DFT results

| Compound | Symmetry | Theory | Result |
|---|---|---|---|
| MgZr2Ta | Pmmm | r2SCAN | interband contribution to ε2 at 3 eV 14; interband contribution to ε2 at 5 eV 9.3 |
| Sr2GaGe | P2_1/m | r2SCAN | interband contribution to ε2 at 0.5 eV 3.0; interband contribution to ε2 at 0.75 eV 6.7; interband contribution to ε2 at 1 eV 7.3; interband contribution to ε2 at 1.25 eV 12; interband contribution to ε2 at 1.5 eV 12; interband contribution to ε2 at 2 eV 17 |
| Fe3Co4 | R-3m | r2SCAN | interband contribution to ε2 at 3 eV 17; interband contribution to ε2 at 5 eV 5.5 |
| BaZnAs | C2/m | r2SCAN+rVV10 | interband contribution to ε2 at 0.5 eV 1.0; interband contribution to ε2 at 0.75 eV 1.8; interband contribution to ε2 at 1 eV 3.0; interband contribution to ε2 at 1.25 eV 6.6; interband contribution to ε2 at 1.5 eV 7.7; interband contribution to ε2 at 2 eV 7.4 |
| SrMgIrZn | R3m | r2SCAN | interband contribution to ε2 at 3 eV 6.5; interband contribution to ε2 at 5 eV 2.8 |
| SrAu3Al2 | Cmcm | r2SCAN | interband contribution to ε2 at 3 eV 10; interband contribution to ε2 at 5 eV 5.1 |
| Y2RhIrGe2 | Pmc2_1 | r2SCAN | interband contribution to ε2 at 0.5 eV 33; interband contribution to ε2 at 0.75 eV 27; interband contribution to ε2 at 1 eV 27; interband contribution to ε2 at 1.25 eV 24; interband contribution to ε2 at 1.5 eV 19; interband contribution to ε2 at 2 eV 13 |
| BaFeZnGa2 | P4/mmm | r2SCAN | interband contribution to ε2 at 0.5 eV 25; interband contribution to ε2 at 0.75 eV 24; interband contribution to ε2 at 1 eV 15; interband contribution to ε2 at 1.25 eV 17; interband contribution to ε2 at 1.5 eV 17; interband contribution to ε2 at 2 eV 22 |
| HfPdGa | P-62c | r2SCAN | interband contribution to ε2 at 3 eV 15; interband contribution to ε2 at 5 eV 11 |
| Y12Rh6In | Im-3 | r2SCAN | interband contribution to ε2 at 3 eV 11; interband contribution to ε2 at 5 eV 7.0 |
| Hf6PtIn2 | P-62m | r2SCAN | interband contribution to ε2 at 3 eV 13; interband contribution to ε2 at 5 eV 10 |
| Sr3Ir4Al4 | I-43m | r2SCAN | interband contribution to ε2 at 0.5 eV 68; interband contribution to ε2 at 0.75 eV 58; interband contribution to ε2 at 1 eV 33; interband contribution to ε2 at 1.25 eV 22; interband contribution to ε2 at 1.5 eV 16; interband contribution to ε2 at 2 eV 7.7 |
| HfZr5Rh6 | C2/m | r2SCAN | interband contribution to ε2 at 0.5 eV 49; interband contribution to ε2 at 0.75 eV 41; interband contribution to ε2 at 1 eV 32; interband contribution to ε2 at 1.25 eV 28; interband contribution to ε2 at 1.5 eV 26; interband contribution to ε2 at 2 eV 22 |
| HoB12 (holmium dodecaboride) | Fm-3m | r2SCAN | interband contribution to ε2 at 0.5 eV 6.4; interband contribution to ε2 at 0.75 eV 6.2; interband contribution to ε2 at 1 eV 6.0; interband contribution to ε2 at 1.25 eV 2.4; interband contribution to ε2 at 1.5 eV 1.3; interband contribution to ε2 at 2 eV 5.4 |
| TiSi | Cmcm | r2SCAN | interband contribution to ε2 at 3 eV 13; interband contribution to ε2 at 5 eV 10 |
| BaCa2MgIn4 | R-3m | r2SCAN | interband contribution to ε2 at 3 eV 6.6; interband contribution to ε2 at 5 eV 3.5 |
| TbOs2Si2 | I4/mmm | r2SCAN | interband contribution to ε2 at 0.5 eV 46; interband contribution to ε2 at 0.75 eV 32; interband contribution to ε2 at 1 eV 23; interband contribution to ε2 at 1.25 eV 16; interband contribution to ε2 at 1.5 eV 12; interband contribution to ε2 at 2 eV 7.7 |
| Ga2Al2Sn | I4/mmm | r2SCAN | interband contribution to ε2 at 3 eV 14; interband contribution to ε2 at 5 eV 2.4 |
| CrFeIr6 | P4/mmm | r2SCAN | interband contribution to ε2 at 3 eV 22; interband contribution to ε2 at 5 eV 7.8 |
| La2Ni4PtSb3 | P-4m2 | r2SCAN | interband contribution to ε2 at 0.5 eV 44; interband contribution to ε2 at 0.75 eV 27; interband contribution to ε2 at 1 eV 29; interband contribution to ε2 at 1.25 eV 27; interband contribution to ε2 at 1.5 eV 20; interband contribution to ε2 at 2 eV 14 |
| Sc2Ni2Sn | Cmmm | r2SCAN | interband contribution to ε2 at 0.5 eV 41; interband contribution to ε2 at 0.75 eV 33; interband contribution to ε2 at 1 eV 25; interband contribution to ε2 at 1.25 eV 27; interband contribution to ε2 at 1.5 eV 19; interband contribution to ε2 at 2 eV 14 |
| Hf2NbRu3 | P4/mmm | r2SCAN | interband contribution to ε2 at 3 eV 21; interband contribution to ε2 at 5 eV 16 |
| Sc2Mn5B4 | Fmmm | r2SCAN | interband contribution to ε2 at 0.5 eV 38; interband contribution to ε2 at 0.75 eV 36; interband contribution to ε2 at 1 eV 33; interband contribution to ε2 at 1.25 eV 27; interband contribution to ε2 at 1.5 eV 27; interband contribution to ε2 at 2 eV 20 |
| Zr10AuBi6 | P-31m | r2SCAN | interband contribution to ε2 at 3 eV 13; interband contribution to ε2 at 5 eV 14 |